## GaInBaF6 (P3m1, no. 156)
r2SCAN results
electron DOS effective mass: 1.5 m₀
300 K effective density of conduction-band states N_C: 4.6e+19 per cm³
energy of the next conduction band above the lowest one: 1.28 eV
effective mass of holes: 2.2 m₀
hole density-of-states effective mass: 3.9 m₀
effective density of states in the valence band at 300 K: 1.9e+20 per cm³

## Sr2BiSbO6 (P21/c)
r2SCAN results
electron DOS effective mass: 0.48 m₀
300 K effective density of conduction-band states N_C: 8.2e+18 per cm³
energy of the next conduction band above the lowest one: 0.09 eV
effective mass of holes: 1.2 m₀
hole density-of-states effective mass: 2.6 m₀
effective density of states in the valence band at 300 K: 1e+20 per cm³

## ScAg3F6 (P6_322, no. 182)
r2SCAN results
electron DOS effective mass: 0.60 m₀
300 K effective density of conduction-band states N_C: 1.2e+19 per cm³
energy of the next conduction band above the lowest one: 0.81 eV
effective mass of holes: 35 m₀
hole density-of-states effective mass: 31 m₀
effective density of states in the valence band at 300 K: 4.3e+21 per cm³

## K4CaF6 (R-3c)
r2SCAN results
electron DOS effective mass: 0.59 m₀
300 K effective density of conduction-band states N_C: 1.1e+19 per cm³
energy of the next conduction band above the lowest one: 1.75 eV
effective mass of holes: 36 m₀
hole density-of-states effective mass: 37 m₀
effective density of states in the valence band at 300 K: 5.6e+21 per cm³

## Na2FeU2(C2O4)6·4H2O (P-1)
r²SCAN+U results
electron DOS effective mass: 13 m₀
300 K effective density of conduction-band states N_C: 1.2e+21 per cm³
gap to the next-higher conduction band in the same spin channel: 0.00 eV
energy separation to the opposite-spin conduction band minimum: 0.82 eV
hole density-of-states effective mass: 13 m₀
effective density of states in the valence band at 300 K: 1.2e+21 per cm³

## Zn2B2O5 (P-1)
r2SCAN results
electron DOS effective mass: 0.44 m₀
300 K effective density of conduction-band states N_C: 7.4e+18 per cm³
energy of the next conduction band above the lowest one: 1.90 eV
effective mass of holes: 6.2 m₀
hole density-of-states effective mass: 16 m₀
effective density of states in the valence band at 300 K: 1.5e+21 per cm³

## La2SrTe4 (I-42d, no. 122)
r²SCAN+rVV10 results
electron DOS effective mass: 0.58 m₀
300 K effective density of conduction-band states N_C: 1.1e+19 per cm³
energy of the next conduction band above the lowest one: 0.03 eV
effective mass of holes: 0.76 m₀
hole density-of-states effective mass: 3.2 m₀
effective density of states in the valence band at 300 K: 1.4e+20 per cm³

## Mn2VO4 (Cm)
r²SCAN+U results
electron DOS effective mass: 3.3 m₀
300 K effective density of conduction-band states N_C: 1.5e+20 per cm³
gap to the next-higher conduction band in the same spin channel: 0.34 eV
energy separation to the opposite-spin conduction band minimum: 1.81 eV
effective mass of holes: 4.3 m₀
hole density-of-states effective mass: 3.0 m₀

## AuYS2 (C2/c, no. 15)
r²SCAN+rVV10 results
electron DOS effective mass: 0.76 m₀
300 K effective density of conduction-band states N_C: 1.7e+19 per cm³
energy of the next conduction band above the lowest one: 1.08 eV
effective mass of holes: 0.56 m₀
hole density-of-states effective mass: 0.57 m₀
effective density of states in the valence band at 300 K: 1.1e+19 per cm³

## Pu3NpK3Te8 (R-3m, no. 166)
r²SCAN+rVV10 results
electron DOS effective mass: 6.5 m₀
300 K effective density of conduction-band states N_C: 4.2e+20 per cm³
gap to the next-higher conduction band in the same spin channel: 0.00 eV
energy separation to the opposite-spin conduction band minimum: 0.29 eV
effective mass of holes: 3.9 m₀
hole density-of-states effective mass: 4.0 m₀

## BaNa6Br8 (Fm-3m, no. 225)
r²SCAN+rVV10 results
electron DOS effective mass: 0.34 m₀
300 K effective density of conduction-band states N_C: 4.9e+18 per cm³
energy of the next conduction band above the lowest one: 0.92 eV
effective mass of holes: 3.6 m₀
hole density-of-states effective mass: 13 m₀
effective density of states in the valence band at 300 K: 1.1e+21 per cm³

## NbCu3Te2S2 (Cmm2, no. 35)
r2SCAN results
electron DOS effective mass: 1.3 m₀
300 K effective density of conduction-band states N_C: 3.6e+19 per cm³
energy of the next conduction band above the lowest one: 0.40 eV
effective mass of holes: 0.57 m₀
hole density-of-states effective mass: 0.60 m₀
effective density of states in the valence band at 300 K: 1.2e+19 per cm³

## MnRaO3 (P6_3/mmc, no. 194)
r²SCAN+U results
electron DOS effective mass: 1.8 m₀
300 K effective density of conduction-band states N_C: 5.9e+19 per cm³
gap to the next-higher conduction band in the same spin channel: 0.09 eV
effective mass of holes: 4.5 m₀
hole density-of-states effective mass: 6.3 m₀
effective density of states in the valence band at 300 K: 4e+20 per cm³

## RbSi2BO6 (P2_12_12_1, no. 19)
r2SCAN results
electron DOS effective mass: 0.51 m₀
300 K effective density of conduction-band states N_C: 9.1e+18 per cm³
energy of the next conduction band above the lowest one: 1.19 eV
effective mass of holes: 28 m₀
hole density-of-states effective mass: 16 m₀
effective density of states in the valence band at 300 K: 1.5e+21 per cm³

## CaReN3 (C2/c)
r2SCAN results
electron DOS effective mass: 4.3 m₀
300 K effective density of conduction-band states N_C: 2.2e+20 per cm³
energy of the next conduction band above the lowest one: 0.00 eV
effective mass of holes: 3.3 m₀
hole density-of-states effective mass: 3.3 m₀
effective density of states in the valence band at 300 K: 1.5e+20 per cm³

## CsBrO4 (I4_1/amd, no. 141)
r2SCAN results
electron DOS effective mass: 0.70 m₀
300 K effective density of conduction-band states N_C: 1.5e+19 per cm³
energy of the next conduction band above the lowest one: 0.45 eV
effective mass of holes: 6.6 m₀
hole density-of-states effective mass: 9.8 m₀
effective density of states in the valence band at 300 K: 7.7e+20 per cm³

## ScKGeSe3 (P2_1/m, no. 11)
r²SCAN+rVV10 results
electron DOS effective mass: 0.90 m₀
300 K effective density of conduction-band states N_C: 2.1e+19 per cm³
energy of the next conduction band above the lowest one: 0.15 eV
effective mass of holes: 1.0 m₀
hole density-of-states effective mass: 2.6 m₀
effective density of states in the valence band at 300 K: 1e+20 per cm³

## VNbTaO6 (P-31c, no. 163)
r²SCAN+U results
electron DOS effective mass: 4.1 m₀
300 K effective density of conduction-band states N_C: 2.1e+20 per cm³
gap to the next-higher conduction band in the same spin channel: 0.00 eV
effective mass of holes: 9.1 m₀
hole density-of-states effective mass: 9.8 m₀
effective density of states in the valence band at 300 K: 7.7e+20 per cm³

## NpLi8Te6 (R-3, no. 148)
r²SCAN+rVV10 results
electron DOS effective mass: 8.4 m₀
300 K effective density of conduction-band states N_C: 6.1e+20 per cm³
gap to the next-higher conduction band in the same spin channel: 0.00 eV
effective mass of holes: 2.9 m₀
hole density-of-states effective mass: 4.9 m₀
effective density of states in the valence band at 300 K: 2.7e+20 per cm³

## RbBa2Cl5 (Immm)
r²SCAN+rVV10 results
electron DOS effective mass: 0.94 m₀
300 K effective density of conduction-band states N_C: 2.3e+19 per cm³
energy of the next conduction band above the lowest one: 0.08 eV
effective mass of holes: 20 m₀
hole density-of-states effective mass: 13 m₀
effective density of states in the valence band at 300 K: 1.2e+21 per cm³

## Cu2MnGeS4 (Pmn21)
r2SCAN results
electron DOS effective mass: 0.66 m₀
300 K effective density of conduction-band states N_C: 1.3e+19 per cm³
gap to the next-higher conduction band in the same spin channel: 0.24 eV
effective mass of holes: 1.6 m₀
hole density-of-states effective mass: 1.8 m₀
effective density of states in the valence band at 300 K: 5.8e+19 per cm³

## TlCdFe2Br8 (P1)
r²SCAN+U+rVV10 results
electron DOS effective mass: 8.3 m₀
300 K effective density of conduction-band states N_C: 6e+20 per cm³
gap to the next-higher conduction band in the same spin channel: 0.02 eV
effective mass of holes: 42 m₀
hole density-of-states effective mass: 11 m₀
effective density of states in the valence band at 300 K: 8.9e+20 per cm³

## CoNiMg30O32 (P4/mmm, no. 123)
r²SCAN+U results
electron DOS effective mass: 14 m₀
300 K effective density of conduction-band states N_C: 1.3e+21 per cm³
gap to the next-higher conduction band in the same spin channel: 1.22 eV
energy separation to the opposite-spin conduction band minimum: 0.44 eV
hole density-of-states effective mass: 14 m₀
effective density of states in the valence band at 300 K: 1.4e+21 per cm³

## C14H14CuN8O12 (P-1, no. 2)
r²SCAN+rVV10 results
electron DOS effective mass: 12 m₀
300 K effective density of conduction-band states N_C: 1e+21 per cm³
gap to the next-higher conduction band in the same spin channel: 0.39 eV
energy separation to the opposite-spin conduction band minimum: 0.42 eV
hole density-of-states effective mass: 10 m₀
effective density of states in the valence band at 300 K: 8.5e+20 per cm³